Formula & Functional & Remark & Result \\
\hline
Ti3Ta on amorphous HfSiO4 & r2SCAN with HSE06 band edges & a learned potential made the glass; doubtful & Φ_Bp 4.62 eV \\
Sr3SnO(111) on BiPO4(0001) & r2SCAN+rVV10 with HSE06 band edges & this method failed a lab check: a barrier's change between two metals on one substrate & Φ_Bp 3.56 eV \\
Gd2BiO2(001) on PbS(100) & r2SCAN+rVV10 with HSE06 band edges & this method failed a lab check: a barrier's change between two metals on one substrate; 4f levels left out & Φ_Bp 0.491 eV \\
crystalline W3AlC4 on amorphous ZrO2 with 4.5 O/nm² between them & r2SCAN with HSE06 band edges & a learned potential made the glass; doubtful & Φ_Bp 4.097 eV \\
HfW on amorphous ZrO2 & r2SCAN with HSE06 band edges & a learned potential made the glass; doubtful & Φ_Bp 4.215 eV \\
amorphous Hf2Nd2O7 on 4H-SiC & r2SCAN with hybrid band edges & a learned potential made the glass; 4f levels left out & VBO (barrier for holes) 2.013 eV \\
P63/mmc Ta2GaC(0001) on Cmc21 Bi2SiO5(110) & r2SCAN+rVV10 with HSE06 band edges & this method failed a lab check: a barrier's change between two metals on one substrate & Φ_Bp 2.76 eV \\
crystalline AlNi on amorphous Al2O3 & r2SCAN with HSE06 band edges & a learned potential made the glass; doubtful & Φ_Bp 4.092 eV \\
V3B4(112) on Bi2Se3(0001) & r2SCAN+rVV10 with HSE06 band edges & this method failed a lab check: a barrier's change between two metals on one substrate & Φ_Bp 0.863 eV \\
SrAg5(10-10) on SnS(100) & r2SCAN+rVV10 with HSE06 band edges & this method failed a lab check: a barrier's change between two metals on one substrate & Φ_Bp 1.07 eV \\
crystalline Ru3Ni on amorphous HfSiO4, interfacial oxygen 2 nm⁻² & r2SCAN with HSE06 band edges & a learned potential made the glass; doubtful & Φ_Bp 3.522 eV \\
largely disordered SrW on amorphous HfO2 with 4.5 O/nm² between them & r2SCAN with HSE06 band edges & a learned potential made the glass; doubtful & Φ_Bp 4.576 eV \\
amorphous Ga0.7Zr0.3O1.41N0.16 on GaN & r2SCAN with hybrid band edges & a learned potential made the glass & VBO (barrier for holes) 0.609 eV \\
AgAu on amorphous SiO2 & r2SCAN with HSE06 band edges & a learned potential made the glass; doubtful & Φ_Bp 4.98 eV \\
MoSi2(110) on TlBiS2(10-14), fit 2 & r2SCAN+rVV10 with HSE06 band edges & this method failed a lab check: a barrier's change between two metals on one substrate & Φ_Bp 0.971 eV \\
Re3Pd on amorphous HfO2 & r2SCAN with HSE06 band edges & a learned potential made the glass; doubtful & Φ_Bp 3.541 eV \\
crystalline OsW on amorphous Al2O3, interfacial oxygen 2 nm⁻² & r2SCAN with HSE06 band edges & a learned potential made the glass; doubtful & Φ_Bp 3.775 eV \\
PbZr on amorphous Al2O3 & r2SCAN with HSE06 band edges & a learned potential made the glass; doubtful & Φ_Bp 4.27 eV \\
Be3Ni on amorphous SiO2 & r2SCAN with HSE06 band edges & a learned potential made the glass; doubtful & Φ_Bp 5.29 eV \\
amorphous Al0.9Mg0.1O1.45 on GaN & r2SCAN with hybrid band edges & a learned potential made the glass & VBO (barrier for holes) 1.579 eV \\
Ta3Mn on amorphous SiO2 & r2SCAN with HSE06 band edges & a learned potential made the glass; doubtful & Φ_Bp 5.28 eV \\
crystalline HfYN2 on amorphous HfSiO4 & r2SCAN with HSE06 band edges & a learned potential made the glass; doubtful & Φ_Bp 4.984 eV \\
PdZr on amorphous ZrO2 & r2SCAN with HSE06 band edges & a learned potential made the glass; doubtful & Φ_Bp 4.096 eV \\
Os(0001)/1L PbI2 & r2SCAN+rVV10 with HSE06 band edges & the sheet didn't stay whole; this method failed a lab check: a barrier's change between two contacts, against spectra & Φ_Bp 2.082 eV \\